Simulation summary

formula, space group, method, onset of direct absorption at 1 per μm [eV], theoretical onset above band gap [eV], onset of direct absorption at 10 per μm [eV], direct absorption at 589 nm [per μm], efficiency of an ideal solar cell 0.5 μm thick by direct absorption [%]
KAg2InF6, P21/c, r2SCAN shifted to the HSE06 gap, 4.36, 0.70, 6.79, 0.00, 0.0
CeMo3(BO3)4, "R32, rhombohedral", r2SCAN+U shifted to the HSE06 gap, 5.49, 1.55, 6.54, 0.00, 0.0